formula & space group & theory & remark & result \\
\hline
ordered Cd$_{0.6}$Hg$_{0.2}$Zn$_{0.2}$Te & R3m, no. 160 & Stillinger-Weber (force field) & - & conventional cell volume (hexagonal axes, 30 atoms) 980.2 Å³; volume per atom 32.67 Å³ \\
Mg$_4$N$_2$ClI & R$\bar{3}$m, no. 166 & PET-OMat-S (machine-learned potential) & - & conventional cell volume (hexagonal axes) 385.9 Å³; number of formula units Z 3 \\
K2Na4Ge2O7 & P21 & r²SCAN & - & conventional cell volume 906.6 Å³; number of atoms in the cell 60; volume per atom 15.11 Å³ \\
TiCoSi & P4/nmm, no. 129 & LDA & - & conventional cell volume (6 atoms) 75.75 Å³; volume per atom 12.63 Å³ \\
TiNbAu8 & P4/m & HSE & - & conventional cell volume 172.4 Å³; number of atoms in the cell 10 \\
TaCrN$_2$ & P$\bar{6}$m2, no. 187 & GGA-PBE & not the ground state & conventional cell volume (4 atoms) 38.93 Å³ \\
Hf3Ti2Co2Pd13 & P4/mmm & r²SCAN & - & conventional cell volume (Z = 1) 299.4 Å³ \\
Li$_8$GeO$_6$ & P6$_3$cm, no. 185 & PET-MAD-S 1.6 (machine-learned potential) & - & conventional cell volume (30 atoms) 276.3 Å³; volume per atom 9.211 Å³ \\
Hf$_5$C$_4$O & C2/m, no. 12 & r²SCAN & - & conventional cell volume 247.2 Å³; number of atoms in the cell 20 \\
Cd2ZnWO6 & P21/c & PET-MAD-S 1.6 (machine-learned potential) & - & conventional cell volume 228.6 Å³; number of atoms in the cell 20 \\
La$_4$AgGeO & Cmcm, no. 63 & r²SCAN & - & conventional cell volume (Z = 4) 767.8 Å³ \\
MgHgS2 & P-4m2 & GGA-PBEsol & - & conventional cell volume 95.64 Å³; number of formula units Z 1; volume per atom 23.91 Å³ \\
CrGa12 & Im-3 & r²SCAN & doubtful & conventional cell volume (26 atoms) 447.5 Å³ \\
Ni$_3$S$_2$ & Cmcm, no. 63 & r²SCAN & - & conventional cell volume 243.0 Å³; number of formula units Z 4 \\
Y$_2$Ge$_2$O$_7$ & P4$_3$2$_1$2, no. 96 & r²SCAN & - & conventional cell volume 576.4 Å³; number of formula units Z 4 \\
V & Im-3m & GGA-PBEsol & - & conventional cell volume 25.92 Å³; number of atoms in the cell 2 \\
LiNbO3 & P4mm & GGA-PBEsol & - & conventional cell volume (5 atoms) 62.15 Å³ \\
Sr$_2$AlSbO$_6$ & I4/mmm, no. 139 & r²SCAN & - & conventional cell volume (40 atoms) 470.8 Å³ \\
Nd(NO$_3$)$_3$·6H$_2$O & P$\bar{1}$, no. 2 & r2SCAN+rVV10 & - & conventional cell volume 594.0 Å³; number of formula units Z 2; volume per atom 9.580 Å³ \\
ScZrSnN & P$\bar{3}$m1, no. 164 & PET-OMAD-S (machine-learned potential) & - & conventional cell volume 133.0 Å³; number of atoms in the cell 8 \\
fluorite-type AuGa$_2$ & - & RPBE & - & conventional cell volume (Z = 4) 247.6 Å³; volume per atom 20.63 Å³ \\
MnFeNbO$_6$ & R3, no. 146 & r2SCANh & - & conventional cell volume (hexagonal axes) 302.4 Å³; number of formula units Z 3; volume per atom 11.20 Å³ \\
NaGdTe$_2$ & R$\bar{3}$m, no. 166 & r2SCAN+rVV10 & - & conventional cell volume (hexagonal axes) 379.4 Å³; number of formula units Z 3 \\
TaSe$_3$ & P2$_1$/m, no. 11 & rev-vdW-DF2 & - & conventional cell volume (Z = 2) 171.0 Å³; volume per atom 21.38 Å³ \\
KBC & P$\bar{6}$m2, no. 187 & PET-OMAD-S (machine-learned potential) & - & conventional cell volume (Z = 1) 33.94 Å³ \\
AgCu$_2$Br$_3$ & Cmcm, no. 63 & GGA-PBEsol & - & conventional cell volume (Z = 4) 598.7 Å³ \\
GaPt$_3$Ag$_{12}$ & Im$\bar{3}$m, no. 229 & r²SCAN & - & conventional cell volume 534.5 Å³; number of formula units Z 2 \\
Pt$_3$SeS$_5$ & Cm, no. 8 & r2SCAN+D3(BJ) & - & conventional cell volume (Z = 2) 341.9 Å³ \\
Cs$_2$GaTaSe$_4$S & C2, no. 5 & r2SCAN+rVV10 & - & conventional cell volume 1122 Å³; number of atoms in the cell 36 \\
Rb$_3$Li$_2$GaMo$_4$O$_{16}$ & I$\bar{4}$2d, no. 122 & r²SCAN & - & conventional cell volume 1663 Å³; number of formula units Z 4 \\
C17H50Br & P1 & r2SCAN+rVV10 & - & conventional cell volume 616.1 Å³; number of formula units Z 1 \\
La$_2$Ni$_5$Os$_2$B$_6$ & C2/m, no. 12 & GGA-PBE & - & conventional cell volume (30 atoms) 378.0 Å³; volume per atom 12.60 Å³ \\